Simulation summary

r2SCAN with spin-orbit coupling run on InTeI (P3m1) finished: VB-edge spin splitting Δv from r2SCAN = 0.000 meV, valence-band-edge Rashba constant calculated with r²SCAN = 0.01 eV Å, r²SCAN spin-splitting energy ΔE at the CBM = 51 meV, r²SCAN conduction-band-edge Rashba constant = 1.15 eV Å, uniaxial spin fraction at the CB edge (r2SCAN) = 50 %